Calculated properties

r2SCAN+rVV10 run on C32H28CaO14PbS4 [C2/m] finished: in-plane effective electron mass m*_e,∥ = 3.6 mₑ, n-type DOS effective mass = 5.3 mₑ, conduction band effective density of states N_c at room temperature = 3e+20 cm^-3, ΔE to next CB = 0.01 eV, m_h* = 22 mₑ, hole mass m_h along the layers = 15 mₑ
r2SCAN+rVV10 run on P [Pm] finished: in-plane effective electron mass m*_e,∥ = 0.48 mₑ, n-type DOS effective mass = 2.5 mₑ, conduction band effective density of states N_c at room temperature = 9.8e+19 cm^-3, ΔE to next CB = 0.04 eV, m_h* = 0.70 mₑ, hole mass m_h along the layers = 0.52 mₑ [lab value: P (black phosphorus, Cmce): hole mass = 0.427 m_e (single crystal, cyclotron mass, field perpendicular to ab plane, 1.3-3.2 meV, cyclotron resonance)]
r2SCAN+rVV10 run on In2SiF6 [Fmmm] finished: in-plane effective electron mass m*_e,∥ = 0.79 mₑ, n-type DOS effective mass = 1.2 mₑ, conduction band effective density of states N_c at room temperature = 3.4e+19 cm^-3, ΔE to next CB = 0.35 eV, m_h* = 0.84 mₑ, hole mass m_h along the layers = 1.3 mₑ